{"formula": "Cs2SiIBr5", "sg": "I4mm", "xc": "r²SCAN+rVV10", "formation enthalpy [eV atom⁻¹]": -1.32}
{"formula": "Ba3MgRu2O9", "sg": "P63/mmc", "xc": "DFT (r2SCAN)", "ΔE_hull [meV per atom]": 0.0, "cohesive energy (E_coh) [eV atom⁻¹]": 5.40, "D_calc [g/cc]": 6.35}
{"formula": "hexagonal Ni2AsS2", "sg": "P63/mmc", "xc": "r²SCAN+rVV10", "3p orbital population per S atom (occupied states)": 4.5, "mean energy of the filled sulfur 3p states measured from the Fermi level [eV]": -3.63}
{"formula": "rhombohedral Sr2P", "sg": "R-3m", "xc": "r²SCAN+rVV10", "partial DOS of Sr 4d states at EF per eV and Sr atom": 0.28, "partial DOS of P 3p states at EF per eV and P atom": 0.075}
{"formula": "orthorhombic Zr3Ni2Si3(101) surface", "sg": "Pnma", "case": "nonmagnetic calculation", "xc": "DFT (r2SCAN)", "surface energy σ [J/m^2]": 1.67}
{"formula": "tetragonal Cu2InBSe4", "sg": "I-4", "case": "Sn(In)", "xc": "r²SCAN with HSE06 band edges", "ZPL (h⁺ capture at q = 0) [eV]": 1.14, "relaxation energy for hole capture in charge state 0 [eV]": 0.28, "average phonon energy for hole capture in charge state 0 [meV]": 25, "lower-bound Huang-Rhys factor for capture of a hole by the defect with charge 0": 11.2, "classical activation energy for non-radiative capture of a hole by the defect with charge 0 [eV]": 0.66, "peak emission energy Eem for hole capture at charge 0 (if radiative) [eV]": 0.86}
{"formula": "tetragonal digallium pentatelluride (Ga2Te5)", "sg": "I4/m", "case": "uniaxially strained by +2% along [100]", "xc": "DFT (r2SCAN)", "total energy per atom referenced to zero strain [meV per atom]": 1.312, "uniaxial stress (tension positive) [GPa]": 0.715}
{"formula": "cubic NbMnRuZn", "sg": "F-43m", "xc": "DFT (r2SCAN)", "colour parameter L*": 80, "a* coordinate in CIELAB color space": 2, "b*": 1, "colour coordinate C* (CIELAB)": 3}
{"formula": "triclinic MoSe4At", "sg": "P-1", "xc": "r²SCAN+rVV10", "formation enthalpy [eV atom⁻¹]": -0.35}
{"formula": "tetragonal Zr2Cu2Si2AsP", "sg": "P4mm", "xc": "DFT (r2SCAN)", "minimum Cu–P interatomic distance [angstrom]": 2.39, "minimum Cu–As interatomic distance [angstrom]": 2.51, "Si–Si nearest-neighbor distance [angstrom]": 2.56, "minimum Zr–P interatomic distance [angstrom]": 2.73, "minimum Zr–As interatomic distance [angstrom]": 2.75}
{"formula": "Mg2PN3(100)/SnO2(101) interface", "xc": "r²SCAN+rVV10", "work of separation W_sep [J/m^2]": 2.57, "shortest interatomic distance across the interface [angstrom]": 1.90, "interfacial dipole [eV]": -3.07}
{"formula": "tetragonal WNi4", "sg": "I4/m", "case": "(110) biaxial strain, ε = +3%", "xc": "WC", "electronic density of states near the Fermi level (within about 0.2 eV) [states/eV per atom]": 0.980}
{"formula": "hexagonal YMg3Ag2", "sg": "P63/mmc", "xc": "DFT (r2SCAN)", "⟨q_Bader⟩(Y) [e]": 1.56, "⟨q_Bader⟩(Mg) [e]": 1.31, "⟨q_Bader⟩(Ag) [e]": -2.74}
{"formula": "tetragonal LaRu2Zn2C", "sg": "P4/mmm", "xc": "hybrid DFT (HSE06)", "C33 [GPa]": 228.8, "C44 [GPa]": 75.90, "isotropic Poisson ratio (VRH)": 0.247, "polycrystalline longitudinal elastic wave velocity vl [km/s]": 5.760, "transverse sound velocity vt of the polycrystalline aggregate [km/s]": 3.340, "Debye temperature (elastic) [K]": 440.2}
{"formula": "Cu2ZnSnS4(100)/SnO(001) heterojunction", "xc": "r²SCAN+rVV10 with HSE06 band edges", "valence band offset Ev(Cu2ZnSnS4) − Ev(SnO) [eV]": -0.797, "conduction band offset Ec(Cu2ZnSnS4) − Ec(SnO) [eV]": 0.290}
{"formula": "FrTaTeO6", "sg": "P312", "xc": "DFT (r2SCAN)", "2p orbital population per O atom (occupied states)": 4.9, "occupied O 2p band center relative to the valence band maximum [eV]": -2.06}
{"formula": "tetragonal Zn2SnSiAs4", "sg": "I-42m", "case": "at a temperature of 300 K", "xc": "DFT (r2SCAN)", "single-grain lattice thermal conductivity κl (a axis, 100 nm grain) [W/(m·K)]": 7.2, "intragranular κ_lat along the b axis (grain size 100 nm) [W/(m·K)]": 7.2, "intragranular κ_lat along the c axis (grain size 100 nm) [W/(m·K)]": 5.1}
{"formula": "orthorhombic SrScPt2Ga4", "sg": "Amm2", "xc": "DFT (PBEsol)", "formation enthalpy [eV atom⁻¹]": -0.76}
{"formula": "monoclinic AgNiF4", "sg": "P21/c", "case": "moments alternating up-down-up-down", "xc": "DFT (r2SCAN)", "electronic density of states near the Fermi level (within about 0.4 eV) [states/eV per atom]": 0.627, "maximum site-projected spin moment [μB]": 1.685, "energy relative to the FM-initialized state [meV per Ni atom]": 51.41}
{"formula": "monoclinic LiAuS2(110) surface", "sg": "C2/m", "case": "12.6 Å slab", "xc": "PET-OMat-S (machine-learned potential)", "surface energy σ [J/m^2]": 0.58}
{"formula": "hexagonal Mg2RhGa", "sg": "P63/mmc", "case": "Rh(Mg)^0, 32-atom supercell, referenced to the pure elements", "xc": "MS-B86bl", "remark": "doubtful: it includes the strain energy of another functional's geometry", "E_f [eV]": -0.56}
{"formula": "Fm-3m Pd(100) on P-4m2 InGaP2(112) [zincblende (110)]", "xc": "r²SCAN+rVV10 with HSE06 band edges", "remark": "this method failed a lab check: a barrier's change between two metals on one substrate", "n-type Schottky barrier height [eV]": 0.655, "p-type Schottky barrier height [eV]": 1.13}
{"formula": "Ca2Rh2ZnAl", "sg": "Ibam", "xc": "DFT (r2SCAN)", "formation enthalpy [eV atom⁻¹]": -0.58}
{"formula": "Mg4PdSn", "sg": "C2/c", "xc": "DFT (r2SCAN)", "colour parameter L*": 86, "a* coordinate in CIELAB color space": 1, "b*": -1, "colour coordinate C* (CIELAB)": 1}